Calculated properties

1. CoNiSi4 in #123: DFT (r2SCAN) cell volume per atom 12.6 Å³/atom
2. Lu4NbV3Si4 in #121: DFT (r2SCAN) (remark: doubtful) cell volume per atom 18.3 Å³/atom